Simulation summary

According to r²SCAN, CaMg14Ga in Amm2 has a bulk modulus of 38 GPa. At the r2SCAN+rVV10 level, BiZr2Se6 in C2/m shows a bulk modulus of 35 GPa. At the r2SCAN+rVV10 level, Ag2CrTe4 in Imma shows a bulk modulus of 56 GPa. According to r2SCAN+rVV10, Ag2ZnAlSe4 in I-4 has a bulk modulus of 62 GPa. According to SevenNet-0 (machine-learned potential), BaZn2GeSi in I4mm has a bulk modulus of 52 GPa. At the r2SCAN+U level, AgNi2F6 in P-1 shows a bulk modulus of 61 GPa. At the SevenNet-l3i5 (machine-learned potential) level, TaAgCu4 in F-43m (on the lattice of TaRhCu4) shows a bulk modulus of 236 GPa. According to r²SCAN, Hf4C2SbAs in P-6m2 has a bulk modulus of 165 GPa. At the r²SCAN level, Cu2MnSnSeS3 in Cm shows a bulk modulus of 69 GPa. According to r2SCAN+rVV10, CaTi2O5 in Pbam has a bulk modulus of 145 GPa. According to r²SCAN, Sr2Au3 in Immm has a bulk modulus of 55 GPa. According to r2SCAN+U, Cu6FeO8 in Fm-3m has a bulk modulus of 152 GPa. According to DFT-LDA, YInP2O8 in I-4m2 has a bulk modulus of 164 GPa. According to r²SCAN, Sc3Rh4As4 in Immm has a bulk modulus of 158 GPa. At the PET-OMat-S (machine-learned potential) level, CoRh6Ni in I4/mmm shows a bulk modulus of 216 GPa. At the r2SCAN+U level, Li2Mn(SO4)2 in P21/c shows a bulk modulus of 48 GPa. According to r²SCAN, Mg2HgTe3 in P31 has a bulk modulus of 38 GPa. According to r²SCAN, Sc3Ir2In3 in P-62m has a bulk modulus of 110 GPa. According to r²SCAN, Cu3VSe4 in P-43m has a bulk modulus of 40 GPa. At the GGA-PBEsol level, SrGaSi in I41md shows a bulk modulus of 56 GPa. At the PET-MAD-S 1.6 (machine-learned potential) level, Sn2GePb2 in R-3m shows a bulk modulus of 41 GPa. According to r²SCAN, CaAg5 in F-43m has a bulk modulus of 77 GPa. At the r²SCAN level, La3Co7Zn2 in R-3m shows a bulk modulus of 90 GPa. At the r²SCAN level, ScAgSn in P-62m shows a bulk modulus of 87 GPa.